First-principles data

At the HSE06 + SOC level, holes in Mo₃Se₄S₂ (No. 156) shows a Seebeck coefficient S at T = 300 K and doping concentration 1e+18 cm⁻³ of 565 μV K⁻¹, a Seebeck coefficient S at T = 300 K and doping concentration 1e+19 cm⁻³ of 367 μV K⁻¹, a Seebeck coefficient S at T = 300 K and doping concentration 1e+20 cm⁻³ of 175 μV K⁻¹ and a Seebeck coefficient S at T = 300 K and doping concentration 1e+21 cm⁻³ of 39 μV K⁻¹.
At the HSE06 + SOC level, holes in CdZnSi₂As₄ (No. 82) shows a Seebeck coefficient S at T = 300 K and doping concentration 1e+18 cm⁻³ of 424 μV K⁻¹, a Seebeck coefficient S at T = 300 K and doping concentration 1e+19 cm⁻³ of 246 μV K⁻¹, a Seebeck coefficient S at T = 300 K and doping concentration 1e+20 cm⁻³ of 120 μV K⁻¹ and a Seebeck coefficient S at T = 300 K and doping concentration 1e+21 cm⁻³ of 47 μV K⁻¹.
At the HSE06 + SOC level, conduction electrons in thiogallate-type cadmium thioaluminate shows a Seebeck coefficient S at T = 300 K and doping concentration 1e+18 cm⁻³ of -331 μV K⁻¹, a Seebeck coefficient S at T = 300 K and doping concentration 1e+19 cm⁻³ of -150 μV K⁻¹ and a Seebeck coefficient S at T = 300 K and doping concentration 1e+20 cm⁻³ of -41 μV K⁻¹.
According to r²SCAN + SOC, electrons in TiS5 (Cmcm) (remark: The undoped crystal's own electrons and holes change the coefficient by 10 μV/K or more up to 10¹⁹ per cm³ at 300 K, up to 10²⁰ at 600 K and up to 10²⁰ at 900 K, and the second set's often at heavier doping and lower temperature too. Those values hang on the gap, and on giving electrons and holes the same relaxation time. r2SCAN usually makes a gap too narrow. HSE06 gives these bands a gap of 0.06 eV) has a Seebeck coefficient S at T = 300 K and doping concentration 1e+18 cm⁻³ of -34 μV K⁻¹, a Seebeck coefficient S at T = 300 K and doping concentration 1e+19 cm⁻³ of -129 μV K⁻¹, a Seebeck coefficient S at T = 300 K and doping concentration 1e+20 cm⁻³ of -51 μV K⁻¹ and a Seebeck coefficient S at T = 300 K and doping concentration 1e+21 cm⁻³ of -20 μV K⁻¹.
According to r²SCAN + SOC, electrons in Rb2LaNb2O7Cl (P4/mmm) has a Seebeck coefficient S at T = 300 K and doping concentration 1e+18 cm⁻³ of -494 μV K⁻¹, a Seebeck coefficient S at T = 300 K and doping concentration 1e+19 cm⁻³ of -298 μV K⁻¹, a Seebeck coefficient S at T = 300 K and doping concentration 1e+20 cm⁻³ of -119 μV K⁻¹ and a Seebeck coefficient S at T = 300 K and doping concentration 1e+21 cm⁻³ of -16 μV K⁻¹.
According to r²SCAN + SOC, holes in iridium triantimonide (IrSb₃) (No. 204) (remark: The undoped crystal's own electrons and holes change the coefficient by 10 μV/K or more up to 10¹⁸ per cm³ at 600 K and up to 10¹⁸ at 900 K, and the second set's often at heavier doping and lower temperature too. Those values hang on the gap, and on giving electrons and holes the same relaxation time. HSE06 gives these bands a gap of 0.70 eV) has a Seebeck coefficient S at T = 300 K and doping concentration 1e+18 cm⁻³ of 168 μV K⁻¹, a Seebeck coefficient S at T = 300 K and doping concentration 1e+19 cm⁻³ of 60 μV K⁻¹ and a Seebeck coefficient S at T = 300 K and doping concentration 1e+20 cm⁻³ of 23 μV K⁻¹.
According to r²SCAN + SOC, holes in Ag₂ZrTeO₆ (No. 148) has a Seebeck coefficient S at T = 300 K and doping concentration 1e+18 cm⁻³ of 745 μV K⁻¹, a Seebeck coefficient S at T = 300 K and doping concentration 1e+19 cm⁻³ of 547 μV K⁻¹, a Seebeck coefficient S at T = 300 K and doping concentration 1e+20 cm⁻³ of 350 μV K⁻¹ and a Seebeck coefficient S at T = 300 K and doping concentration 1e+21 cm⁻³ of 163 μV K⁻¹.
According to r²SCAN + SOC, conduction electrons in BiPdSbO₆ (No. 149) (remark: The undoped crystal's own electrons and holes change the coefficient by 10 μV/K or more up to 10¹⁸ per cm³ at 900 K, and the second set's often at heavier doping and lower temperature too. Those values hang on the gap, and on giving electrons and holes the same relaxation time. r2SCAN usually makes a gap too narrow. HSE06 gives these bands a gap of 1.62 eV) has a Seebeck coefficient S at T = 300 K and doping concentration 1e+18 cm⁻³ of -416 μV K⁻¹, a Seebeck coefficient S at T = 300 K and doping concentration 1e+19 cm⁻³ of -224 μV K⁻¹, a Seebeck coefficient S at T = 300 K and doping concentration 1e+20 cm⁻³ of -76 μV K⁻¹ and a Seebeck coefficient S at T = 300 K and doping concentration 1e+21 cm⁻³ of -35 μV K⁻¹.